Simulation summary

Crystal; Space group; Method; Remark; Result
F12Mn4Rb3; P4/mmm; r²SCAN+U; -; total magnetic moment 19.0 μB per formula unit
KSrLaTi2ReO9; P3m1; r²SCAN+U; -; magnetic moment 0.00 μB per formula unit
As2CoLa; P4/nmm; r2SCAN; -; magnetic moment per formula unit 0.00 μB
CuF6Ge; P-1; r2SCAN; other calculations of this phase find no net moment; total magnetic moment 1.00 μB/formula unit
FLiNiO; P4/nmm; r2SCAN; -; total spin moment per formula unit 0.00 μB
NaO6ScSi2 pyroxene; -; r2SCAN; -; total magnetic moment 0.00 μB/formula unit
Al6Ca2Na; P-3m1; r2SCAN; -; total spin moment 0.00 μB per formula unit
L21 AlCrFe2; -; LDA; -; total moment μ_tot 0.00 μB per formula unit